Computed values

With DFT-HSE06, we obtain for K4BeBi2 (space group R-3m) a unit cell volume (hexagonal axes) of 898.6 Å³, a number of formula units Z of 3 and a volume per atom of 42.79 Å³.

With PBEsol+D3, we obtain for ZnAlB₄ (space group Immm, #71) a unit cell volume of 102.4 Å³ and a number of atoms in the cell of 12.

Calculations on zinc-blende CdSe (space group F-43m) with PBE+D3(BJ) yield a unit cell volume of 229.2 Å³ and a number of atoms in the cell of 8.

With RPBE+D3, we obtain for Ga₂AlBN₂As₂ (space group P3m1, #156) a unit cell volume of 119.7 Å³, a number of atoms in the cell of 8 and a volume per atom of 14.96 Å³.

With DFT-PBEsol, we obtain for gamma′-Ni₃Ga a unit cell volume of 44.00 Å³, a number of atoms in the cell of 4 and a volume per atom of 11.00 Å³.

Calculations on V(SO₄)₂ (space group P1, #1) with r2SCAN+U yield a unit cell volume (33 atoms) of 421.4 Å³.

Calculations on cubic InP (space group F4̄3m, #216) with B3LYP yield a unit cell volume of 214.2 Å³ and a number of atoms in the cell of 8.

With r2SCAN+rVV10, we obtain for WNbSi₄ (space group P4/mmm, #123) a unit cell volume (6 atoms) of 83.69 Å³ and a volume per atom of 13.95 Å³.

Calculations on Pd₂B (space group I4/mcm, #140) with PET-OMat-S (machine-learned potential) yield a unit cell volume of 143.7 Å³ and a number of atoms in the cell of 12.

With PET-OMat-S (machine-learned potential), we obtain for Ba (space group Fm-3m) a unit cell volume (4 atoms) of 261.5 Å³.

With DFT-r2SCAN, we obtain for HfSnO₄ (space group P2/c, #13) a unit cell volume of 145.1 Å³ and a number of atoms in the cell of 12.

With PET-OMat-S (machine-learned potential), we obtain for CsCl-type CoAl a unit cell volume (Z = 1) of 23.18 Å³ and a volume per atom of 11.59 Å³.